First-principles data

Within r²SCAN0, Bi₁₁AsF₃₆ (No. 5) is found to have a magnetic moment per formula unit of 0.00 μB. Within HSE, the lithium magnesium niobium oxide Li₃Mg₂NbO₆ (No. 70) is found to have a magnetic moment per formula unit of 0.00 μB.